Simulation summary

Calculations on conduction-band electrons in Ga$_2$InSb$_3$ in Cc with HSE06 + spin-orbit coupling yield a max. power factor/τ (Seebeck magnitude ≥ 100 μV/K, T = 300 K) of 10 ×10¹⁰ W/(m K² s). With HSE06 + spin-orbit coupling, we obtain for conduction-band electrons in Ga$_4$CdSb$_4$S in R3m a peak τ-scaled power factor σS²/τ at 900 K of 42 ×10¹⁰ W/(m K² s). With r2SCAN + spin-orbit coupling, we obtain for positive charge carriers (holes) in LaSiP$_3$ in P2$_1$/c (remark: The undoped crystal's own electrons and holes change the coefficient by 10 μV/K or more up to 10¹⁸ per cm³ at 900 K, and the second set's often at heavier doping and lower temperature too. Those values hang on the gap, and on giving electrons and holes the same relaxation time. r2SCAN usually makes a gap too narrow. HSE06 gives these bands a gap of 1.27 eV) a peak τ-scaled power factor σS²/τ at 300 K of 22 ×10¹⁰ W/(m K² s), a peak τ-scaled power factor σS²/τ at 600 K of 37 ×10¹⁰ W/(m K² s) and a peak τ-scaled power factor σS²/τ at 900 K of 46 ×10¹⁰ W/(m K² s). Calculations on positive charge carriers (holes) in alpha-NbO$_2$ with HSE06 + spin-orbit coupling (remark: The holes are so heavy that they may hop rather than move in bands, which the calculation assumes) yield a peak τ-scaled power factor σS²/τ at 300 K of 8.6 ×10¹⁰ W/(m K² s), a peak τ-scaled power factor σS²/τ at 600 K of 17 ×10¹⁰ W/(m K² s) and a peak τ-scaled power factor σS²/τ at 900 K of 19 ×10¹⁰ W/(m K² s). Calculations on holes in Ge7Si9 in Pm with HSE06 + spin-orbit coupling yield a peak τ-scaled power factor σS²/τ at 300 K of 8.3 ×10¹⁰ W/(m K² s), a peak τ-scaled power factor σS²/τ at 600 K of 27 ×10¹⁰ W/(m K² s) and a peak τ-scaled power factor σS²/τ at 900 K of 48 ×10¹⁰ W/(m K² s). Calculations on positive charge carriers (holes) in Sn$_2$Hg$_3$Cs$_2$S$_8$ in P-1 with r2SCAN + spin-orbit coupling yield a peak τ-scaled power factor σS²/τ at 300 K of 8.2 ×10¹⁰ W/(m K² s). With r2SCAN + spin-orbit coupling, we obtain for positive charge carriers (holes) in monoclinic WCaSr$_2$O$_6$ (remark: The holes are so heavy that they may hop rather than move in bands, which the calculation assumes) a peak τ-scaled power factor σS²/τ at 600 K of 11 ×10¹⁰ W/(m K² s). Calculations on conduction-band electrons in Al$_{14}$Ca$_{11}$O$_{32}$ in C2 with HSE06 + spin-orbit coupling yield a peak τ-scaled power factor σS²/τ at 300 K of 3.0 ×10¹⁰ W/(m K² s), a peak τ-scaled power factor σS²/τ at 600 K of 8.4 ×10¹⁰ W/(m K² s) and a peak τ-scaled power factor σS²/τ at 900 K of 15 ×10¹⁰ W/(m K² s). With HSE06 + spin-orbit coupling, we obtain for conduction-band electrons in Ba$_2$GeO$_2$S$_2$ in P2$_1$/m a max. power factor/τ (Seebeck magnitude ≥ 100 μV/K, T = 300 K) of 3.8 ×10¹⁰ W/(m K² s), a max. power factor/τ (Seebeck magnitude ≥ 100 μV/K, T = 600 K) of 12 ×10¹⁰ W/(m K² s) and a max. power factor/τ (Seebeck magnitude ≥ 100 μV/K, T = 900 K) of 28 ×10¹⁰ W/(m K² s). With HSE06 + spin-orbit coupling, we obtain for holes in Mg5Pd10Si16 in F-43m a peak τ-scaled power factor σS²/τ at 300 K of 8.0 ×10¹⁰ W/(m K² s) and a peak τ-scaled power factor σS²/τ at 600 K of 0.050 ×10¹⁰ W/(m K² s). With r2SCAN + spin-orbit coupling, we obtain for conduction-band electrons in ZnMgTe$_2$ in Cm a peak τ-scaled power factor σS²/τ at 300 K of 5.9 ×10¹⁰ W/(m K² s), a peak τ-scaled power factor σS²/τ at 600 K of 23 ×10¹⁰ W/(m K² s) and a peak τ-scaled power factor σS²/τ at 900 K of 46 ×10¹⁰ W/(m K² s). Calculations on positive charge carriers (holes) in chalcopyrite GaAgSe$_2$ with HSE06 + spin-orbit coupling yield a peak τ-scaled power factor σS²/τ at 300 K of 8.9 ×10¹⁰ W/(m K² s), a peak τ-scaled power factor σS²/τ at 600 K of 27 ×10¹⁰ W/(m K² s) and a peak τ-scaled power factor σS²/τ at 900 K of 44 ×10¹⁰ W/(m K² s). Calculations on conduction-band electrons in CuLaBaTeSe$_2$ in Cmcm with r2SCAN + spin-orbit coupling yield a peak τ-scaled power factor σS²/τ at 300 K of 4.0 ×10¹⁰ W/(m K² s), a peak τ-scaled power factor σS²/τ at 600 K of 11 ×10¹⁰ W/(m K² s) and a peak τ-scaled power factor σS²/τ at 900 K of 18 ×10¹⁰ W/(m K² s). With HSE06 + spin-orbit coupling, we obtain for positive charge carriers (holes) in KHTeOF$_4$ in P2$_1$ (remark: The holes are so heavy that they may hop rather than move in bands, which the calculation assumes) a peak τ-scaled power factor σS²/τ at 300 K of 13 ×10¹⁰ W/(m K² s), a peak τ-scaled power factor σS²/τ at 600 K of 16 ×10¹⁰ W/(m K² s) and a peak τ-scaled power factor σS²/τ at 900 K of 16 ×10¹⁰ W/(m K² s). Calculations on holes in BaUSi2O8 in Cmcm with HSE06 + spin-orbit coupling (remark: The holes are so heavy that they may hop rather than move in bands, which the calculation assumes) yield a peak τ-scaled power factor σS²/τ at 300 K of 8.4 ×10¹⁰ W/(m K² s), a peak τ-scaled power factor σS²/τ at 600 K of 11 ×10¹⁰ W/(m K² s) and a peak τ-scaled power factor σS²/τ at 900 K of 11 ×10¹⁰ W/(m K² s). With r2SCAN + spin-orbit coupling, we obtain for holes in Mo2Sb2O11 in R-3m a peak τ-scaled power factor σS²/τ at 300 K of 19 ×10¹⁰ W/(m K² s), a peak τ-scaled power factor σS²/τ at 600 K of 31 ×10¹⁰ W/(m K² s) and a peak τ-scaled power factor σS²/τ at 900 K of 35 ×10¹⁰ W/(m K² s). With HSE06 + spin-orbit coupling, we obtain for conduction-band electrons in InNi$_2$Ti$_2$Sb in I-42d a peak τ-scaled power factor σS²/τ at 300 K of 14 ×10¹⁰ W/(m K² s), a peak τ-scaled power factor σS²/τ at 600 K of 33 ×10¹⁰ W/(m K² s) and a peak τ-scaled power factor σS²/τ at 900 K of 54 ×10¹⁰ W/(m K² s). Calculations on conduction-band electrons in KSrAsO$_4$·8H$_2$O in I4$_1$md with r2SCAN + spin-orbit coupling yield a peak τ-scaled power factor σS²/τ at 300 K of 3.0 ×10¹⁰ W/(m K² s), a peak τ-scaled power factor σS²/τ at 600 K of 8.6 ×10¹⁰ W/(m K² s) and a peak τ-scaled power factor σS²/τ at 900 K of 15 ×10¹⁰ W/(m K² s). Calculations on conduction-band electrons in cubic NbAgO$_3$ with r2SCAN + spin-orbit coupling yield a peak τ-scaled power factor σS²/τ at 300 K of 29 ×10¹⁰ W/(m K² s), a peak τ-scaled power factor σS²/τ at 600 K of 70 ×10¹⁰ W/(m K² s) and a peak τ-scaled power factor σS²/τ at 900 K of 110 ×10¹⁰ W/(m K² s). With r2SCAN + spin-orbit coupling, we obtain for conduction-band electrons in Bi$_2$TbLi$_3$ in P-3m1 (remark: The undoped crystal's own electrons and holes change the coefficient by 10 μV/K or more up to 10²¹ per cm³ at 300 K, up to 10²¹ at 600 K and up to 10²¹ at 900 K, and the second set's often at heavier doping and lower temperature too. Those values hang on the overlap, and on giving electrons and holes the same relaxation time. r2SCAN can close a real gap. In the DFT code and without spin-orbit coupling, HSE06 gives these bands a gap of 0.02 eV) a peak τ-scaled power factor σS²/τ at 300 K of 10 ×10¹⁰ W/(m K² s), a peak τ-scaled power factor σS²/τ at 600 K of 30 ×10¹⁰ W/(m K² s) and a peak τ-scaled power factor σS²/τ at 900 K of 47 ×10¹⁰ W/(m K² s). Calculations on positive charge carriers (holes) in SmRbO$_2$ in R-3m with r2SCAN + spin-orbit coupling yield a peak τ-scaled power factor σS²/τ at 300 K of 45 ×10¹⁰ W/(m K² s), a peak τ-scaled power factor σS²/τ at 600 K of 53 ×10¹⁰ W/(m K² s) and a peak τ-scaled power factor σS²/τ at 900 K of 53 ×10¹⁰ W/(m K² s). Calculations on conduction-band electrons in CoMoB in Pnma with HSE06 + spin-orbit coupling yield a peak τ-scaled power factor σS²/τ at 300 K of 0.80 ×10¹⁰ W/(m K² s), a peak τ-scaled power factor σS²/τ at 600 K of 0.63 ×10¹⁰ W/(m K² s) and a peak τ-scaled power factor σS²/τ at 900 K of 0.19 ×10¹⁰ W/(m K² s). Calculations on electrons in γ-P3N5 in Imm2 with HSE06 + spin-orbit coupling yield a peak τ-scaled power factor σS²/τ at 300 K of 13 ×10¹⁰ W/(m K² s), a peak τ-scaled power factor σS²/τ at 600 K of 24 ×10¹⁰ W/(m K² s) and a peak τ-scaled power factor σS²/τ at 900 K of 35 ×10¹⁰ W/(m K² s). Calculations on positive charge carriers (holes) in Ba$_2$TeF$_2$ in I4/mmm with HSE06 + spin-orbit coupling yield a peak τ-scaled power factor σS²/τ at 300 K of 26 ×10¹⁰ W/(m K² s), a peak τ-scaled power factor σS²/τ at 600 K of 56 ×10¹⁰ W/(m K² s) and a peak τ-scaled power factor σS²/τ at 900 K of 78 ×10¹⁰ W/(m K² s). Calculations on holes in Ba5TeS4 in C2/m with HSE06 + spin-orbit coupling yield a peak τ-scaled power factor σS²/τ at 300 K of 6.4 ×10¹⁰ W/(m K² s), a peak τ-scaled power factor σS²/τ at 600 K of 12 ×10¹⁰ W/(m K² s) and a peak τ-scaled power factor σS²/τ at 900 K of 16 ×10¹⁰ W/(m K² s). With HSE06 + spin-orbit coupling, we obtain for positive charge carriers (holes) in AlInSeS$_2$ in Cmc2$_1$ a peak τ-scaled power factor σS²/τ at 300 K of 15 ×10¹⁰ W/(m K² s), a peak τ-scaled power factor σS²/τ at 600 K of 33 ×10¹⁰ W/(m K² s) and a peak τ-scaled power factor σS²/τ at 900 K of 45 ×10¹⁰ W/(m K² s). With r2SCAN + spin-orbit coupling, we obtain for positive charge carriers (holes) in beta-Hg$_3$K$_2$Ge$_2$S$_8$ a peak τ-scaled power factor σS²/τ at 300 K of 3.6 ×10¹⁰ W/(m K² s), a peak τ-scaled power factor σS²/τ at 600 K of 8.7 ×10¹⁰ W/(m K² s) and a peak τ-scaled power factor σS²/τ at 900 K of 14 ×10¹⁰ W/(m K² s). Calculations on electrons in CuSnAsS4 in Imma with r2SCAN + spin-orbit coupling (remark: The undoped crystal's own electrons and holes change the coefficient by 10 μV/K or more up to 10¹⁹ per cm³ at 600 K and up to 10²⁰ at 900 K, and the second set's often at heavier doping and lower temperature too. Those values hang on the gap, and on giving electrons and holes the same relaxation time. r2SCAN usually makes a gap too narrow. HSE06 gives these bands a gap of 0.66 eV) yield a peak τ-scaled power factor σS²/τ at 300 K of 7.1 ×10¹⁰ W/(m K² s), a peak τ-scaled power factor σS²/τ at 600 K of 18 ×10¹⁰ W/(m K² s) and a peak τ-scaled power factor σS²/τ at 900 K of 29 ×10¹⁰ W/(m K² s). Calculations on positive charge carriers (holes) in LiH$_3$As$_2$O$_7$ in C2/m with r2SCAN + spin-orbit coupling (remark: The holes are so heavy that they may hop rather than move in bands, which the calculation assumes) yield a peak τ-scaled power factor σS²/τ at 300 K of 4.0 ×10¹⁰ W/(m K² s), a peak τ-scaled power factor σS²/τ at 600 K of 6.0 ×10¹⁰ W/(m K² s) and a peak τ-scaled power factor σS²/τ at 900 K of 7.0 ×10¹⁰ W/(m K² s). Calculations on conduction-band electrons in ZrAg$_2$BaS$_4$ in I222 with r2SCAN + spin-orbit coupling (remark: The undoped crystal's own electrons and holes change the coefficient by 10 μV/K or more up to 10¹⁸ per cm³ at 900 K, and the second set's often at heavier doping and lower temperature too. Those values hang on the gap, and on giving electrons and holes the same relaxation time. r2SCAN usually makes a gap too narrow. HSE06 gives these bands a gap of 1.59 eV) yield a peak τ-scaled power factor σS²/τ at 300 K of 7.2 ×10¹⁰ W/(m K² s), a peak τ-scaled power factor σS²/τ at 600 K of 20 ×10¹⁰ W/(m K² s) and a peak τ-scaled power factor σS²/τ at 900 K of 29 ×10¹⁰ W/(m K² s). Calculations on positive charge carriers (holes) in Sn$_4$TeSe$_2$S in P2/m with HSE06 + spin-orbit coupling yield a max. power factor/τ (Seebeck magnitude ≥ 100 μV/K, T = 600 K) of 64 ×10¹⁰ W/(m K² s). With HSE06 + spin-orbit coupling, we obtain for conduction-band electrons in Rb$_3$CO$_3$F in R-3c a peak τ-scaled power factor σS²/τ at 300 K of 3.0 ×10¹⁰ W/(m K² s), a peak τ-scaled power factor σS²/τ at 600 K of 8.4 ×10¹⁰ W/(m K² s) and a peak τ-scaled power factor σS²/τ at 900 K of 15 ×10¹⁰ W/(m K² s).